compound, space group, system, method, remark, result
BeInPO4, "Pna21, orthorhombic", -, r²SCAN, -, average Bader volume per Be atom 1.4 Å^3; average Bader volume per In atom 26.2 Å^3; average Bader volume per P atom 2.7 Å^3; average Bader volume per O atom 14.8 Å^3
Cs6InS4 (cesium indium sulfide), "P63mc, hexagonal", -, r²SCAN+rVV10, -, principal component of the electric field gradient at the indium site 1.10 ×10²¹ V/m²; In-site field-gradient asymmetry parameter 0.00; abs(CQ) for In 20.6 MHz; In NQR frequency ν_NQR (highest line) 3.43 MHz
Ti3NbN4, Pm-3m, at 600 K, r²SCAN, -, cubic anharmonic force as a percentage of the harmonic force at classical thermal displacements 19; percentage contribution of four-phonon processes to the scattering of heat-carrying phonons 40; Wigner coherence term as a percentage of total κL 4
Cd4BeS5, I-4, holes, HSE06 + SOC, -, absolute Seebeck coefficient S(T = 900 K) at doping level N = 1e+18 cm⁻³ 748 μV/K; absolute Seebeck coefficient S(T = 900 K) at doping level N = 1e+19 cm⁻³ 550 μV/K; absolute Seebeck coefficient S(T = 900 K) at doping level N = 1e+20 cm⁻³ 353 μV/K; absolute Seebeck coefficient S(T = 900 K) at doping level N = 1e+21 cm⁻³ 165 μV/K
ordered Mg0.2Cd0.8O, "I-4, tetragonal", -, r²SCAN, -, electron effective mass 0.17 mₑ
GdCoC2 (gadolinium cobalt carbide), "Amm2, orthorhombic", -, r²SCAN, "metallic, and in good metals electrons carry most of the heat", ratio of bulk modulus to shear modulus 1.77; vl 6.11 km s⁻¹; speed of sound (transverse waves) 3.47 km s⁻¹; Debye-averaged speed of sound 3.86 km s⁻¹; θ_Debye 498 K; theoretical minimum κL 1.4 W/mK
Fe4B6O12S, Cm, -, r²SCAN+U, -, distance between the nearest boron and oxygen atoms 1.47 angstrom; distance between the nearest iron and oxygen atoms 2.00 angstrom; distance between the nearest iron and sulfur atoms 2.32 angstrom
CoNiGa2 intermetallic, "Cmcm, orthorhombic", -, r²SCAN, -, volume magnetization μ0M 0.32 T; DOS spin polarization at EF 24 %
4H SiC(10-10)/rhombohedral ZrCl2(0001), -, -, r²SCAN+rVV10 with HSE06 band edges, -, hole barrier from SiC into ZrCl2 -1.46 eV; electron barrier from ZrCl2 into SiC 0.31 eV
Ta2WSe6 (tantalum tungsten selenide), "C2/m, monoclinic", -, r²SCAN+rVV10, -, volume 22.0 Å³ per atom
Cr2Ti2WC5 (chromium titanium tungsten carbide), "R-3m, rhombohedral", "vanadium-on-W substitution, 1/4 substitution", GGA-PBEsol, -, ΔE_sub -1.16 eV
TlPO4, "Cmcm, orthorhombic", negative charge carriers (e⁻), r²SCAN + SOC, -, absolute Seebeck coefficient S(T = 300 K) at doping level N = 1e+18 cm⁻³ -354 μV/K; absolute Seebeck coefficient S(T = 300 K) at doping level N = 1e+19 cm⁻³ -169 μV/K; absolute Seebeck coefficient S(T = 300 K) at doping level N = 1e+20 cm⁻³ -48 μV/K
hexagonal Li3P, P63/mmc, -, r²SCAN + SOC, "The undoped crystal's own electrons and holes change the coefficient by 10 μV/K or more up to 10¹⁸ per cm³ at 900 K, and the second set's often at heavier doping and lower temperature too. Those values hang on the gap, and on giving electrons and holes the same relaxation time. r2SCAN usually makes a gap too narrow. HSE06 gives these bands a gap of 1.28 eV", 600 K conductivity-to-relaxation-time ratio (undoped) 0.00019 ×10¹⁸ per Ω m s; 900 K conductivity-to-relaxation-time ratio (undoped) 0.012 ×10¹⁸ per Ω m s
Mg5In5Sn2 intermetallic, "C2/m, monoclinic", -, r²SCAN, -, unscreened free-electron (Drude) plasma energy 6.99 eV; smallest principal value of unscreened ħω_p 6.65 eV; energy of the lowest plasmon mode 11.82 eV; plasmonic FOM (−Re ε/Im ε) at 633 nm 1.1; solar absorptance of an opaque sample 16 %; VLT (10 nm film) 12 %
CaFeO4, I41/a, "temperature: 300, mass of: Ca, mass: 87.6", "Boltzmann equation in r²SCAN, with Ca's mass set to 87.6", without scattering by spins, "directionally averaged κL at 300 K from the r2SCAN phonon BTE with one element's mass altered 2.69 W/mK; largest principal value of the r2SCAN BTE lattice thermal conductivity tensor at 300 K with the mass of one element artificially altered 3.10 W/mK; r2SCAN BTE phonon thermal conductivity κph in the direction of poorest heat conduction at 300 K, with one element assigned a different mass 1.85 W/mK; κ_lat anisotropy ratio (max/min) at 300 K from the r2SCAN phonon BTE with mass substitution on a single element 1.68; mean phonon thermal conductivity of the isotopically pure crystal at 300 K from the Boltzmann transport equation in r2SCAN, with the mass of one element altered 2.71 W/mK; a-axis lattice thermal conductivity κ_lat at 300 K with mass substitution on one element (r2SCAN, phonon BTE) 3.10 W/mK"
LiBaScAs2 (lithium barium scandium arsenide), "I-4m2, tetragonal", constrained to the LiBaScP2 lattice, r²SCAN0, -, calculated smallest direct gap 2.308 eV
Li2O, Fm-3m, -4.5% biaxial strain in the (110) plane, PET-OMat-S (machine-learned potential), -, elastic strain energy 21.83 meV atom⁻¹; average of the two in-plane principal stresses (tension taken as positive) -10.09 GPa
TiNb2O7 (titanium niobium oxide), "Cm, monoclinic", -, r²SCAN, -, distance between the nearest titanium and oxygen atoms 1.73 angstrom; distance between the nearest niobium and oxygen atoms 1.77 angstrom
tetragonal ZnGa2Te4(100)/hexagonal YInO3(10-10), -, -, r²SCAN+rVV10 with HSE06 band edges, -, hole barrier from ZnGa2Te4 into YInO3 1.03 eV; electron barrier from YInO3 into ZnGa2Te4 -1.01 eV
Li2NiPdCd2In2, "P-4m2, tetragonal", -, r²SCAN, -, spectral position of the reflectivity minimum 480 nm; dip reflectivity R_dip 48 %
ordered ZnSe0.75S0.25, "P-43m, cubic", "S vacancy, in the growth regime where the defect forms most readily", r²SCAN with HSE06 band edges, further charges may be stable, formation energy at the VBM for charge state +2 -0.85 eV; formation energy at the VBM for charge state +1 1.12 eV; formation energy at the VBM for charge state 0 2.14 eV; formation energy at the VBM for charge state -1 4.63 eV; formation energy at the VBM for charge state -2 6.94 eV; formation energy at the VBM for charge state -3 10.51 eV
LiYOTe, "P4/nmm, tetragonal", -, r²SCAN, -, mh* (ab plane) 0.37 mₑ; hole mass parallel to the c-axis 2.9 mₑ
UAg2Si2 (uranium silver silicide), "I4/mmm, tetragonal", -, GGA-PBEsol, -, volume 17.6 Å³ per atom
YAlSe3 (yttrium aluminum selenide), "Pm, monoclinic", -, r²SCAN+rVV10 and r²SCAN, -, frequency of the strongest Raman-active phonon 195 1/cm; integrated intensity of the strongest Raman line as a percentage of the total 16; scattering efficiency of the strongest Raman line 250 ×10⁻⁹ per cm per sr; sum of the scattering efficiencies of all Raman lines 1600 ×10⁻⁹ per cm per sr; average ion-clamped dielectric constant 5.50
C11H8Cl2N2O2, "P-1, triclinic", -, r²SCAN+rVV10, -, effective hole mass along a direction 17 degrees from the crystallographic b axis 2.7 mₑ; hole effective mass at 17° from the normal to the bc plane 5.0 mₑ
Na4MgGe2Se6, "C2, monoclinic", -, r²SCAN, -, "maximum thickness-shear electromechanical coupling coefficient k² 0.3 %; maximum effective transverse piezoelectric coefficient e31,f 0.09 C/m2; largest energy harvesting figure of merit e31,f²/ε 0.08 GPa"
LiBePO4, "I-4, tetragonal", -, r²SCAN, -, mh* (ab plane) 6.4 mₑ; hole mass parallel to the c-axis 9.4 mₑ
CoMn(PO4)2, "P1, triclinic", -, r²SCAN+U, -, average Bader volume per Co atom 9.6 Å^3; average Bader volume per Mn atom 6.9 Å^3; average Bader volume per P atom 2.8 Å^3; average Bader volume per O atom 14.6 Å^3
Bi5CoFe4O15 (bismuth cobalt iron oxide), "P1, triclinic", -, r²SCAN+U, -, formation energy relative to the convex hull 16 meV atom⁻¹; mass density 7.71 g/cm3; E_form (SOC) -1.385 eV atom⁻¹
C4H5LiO6, "P21, monoclinic", -, r²SCAN+rVV10 and r²SCAN, -, "maximum effective transverse piezoelectric coefficient e31,f 0.19 C/m2; largest energy harvesting figure of merit e31,f²/ε 1.0 GPa"
LiAs, P21/c, -, r²SCAN + SOC, "The undoped crystal's own electrons and holes change the coefficient by 10 μV/K or more up to 10¹⁹ per cm³ at 900 K, and the second set's often at heavier doping and lower temperature too. Those values hang on the gap, and on giving electrons and holes the same relaxation time. r2SCAN usually makes a gap too narrow. HSE06 gives these bands a gap of 0.98 eV", 600 K conductivity-to-relaxation-time ratio (undoped) 0.0076 ×10¹⁸ per Ω m s; 900 K conductivity-to-relaxation-time ratio (undoped) 0.13 ×10¹⁸ per Ω m s
hexagonal WS2(0001) with an orthorhombic InVO4(010) overlayer, -, -, r²SCAN+rVV10, -, work of interfacial separation 0.255 J/m2; shortest nearest-neighbour distance across the interface 3.01 angstrom; interface dipole potential 0.232 eV